Calculated properties

| crystal | symmetry | case | functional | theoretical gap at face [eV] |
|---|---|---|---|---|
| Zn2InGaO5 | P63/mmc | (10-12) slab, outermost layer half a layer of O, subsurface O, half a layer of Ga, Zn, half a layer of O and O | r2SCAN meta-GGA | 1.71 |